Simulation summary

* monoclinic barium thiosilicate (space group P21/m, #11), neutral v_S defect (site 1 of 3), 28-atom cell: r2SCAN average displacement of first-nearest-neighbor atoms away from the defect site -0.239 Å, maximum change in position of a host atom 0.294 Å
* NbRuNiAl (space group I-4m2), at 6 GPa: r2SCAN (remark: without LO-TO splitting) highest phonon wavenumber at q = 0 (without LO–TO splitting) 355 1/cm
* orthorhombic Au8GeS6 (space group Pna21, #33): r2SCAN average volume per atom 23 Å^3/atom
* monoclinic bismuth sulfate (space group C2/c, #15), neutral v_O defect, site 8f at 0.15 0.25 0.58, O-rich: r2SCAN ΔE_f 2.5 eV
* monoclinic La4B4Cl5 (space group C2/m, #12): r2SCAN bare Drude plasma energy 1.91 eV, lowest unscreened intraband plasma energy over electric-field directions 0.37 eV, lowest plasmon frequency 1.64 eV, width of the transparent region above the plasmon frequency 0.00 eV, opaque-surface solar absorptance α_sol 69 %, visible light transmission (VLT) through a 10 nm film 56 %
* RePd2PtO6 (space group Cmmm): OFR2 near-Fermi-level density of states (DOS, window half-width ≈ 0.2 eV) 0.603 states/eV per atom
* orthorhombic Co3O5F (space group Pmn21, #31): r²SCAN+U elastic constant C11 437 GPa, elastic constant C12 153 GPa, elastic constant C13 76.9 GPa, elastic constant C22 330 GPa, elastic constant C23 179 GPa, elastic constant C33 236 GPa
* monoclinic CeNdBr5 (space group P21/m, #11): r²SCAN+rVV10 effective mass of electrons 13.00 m_0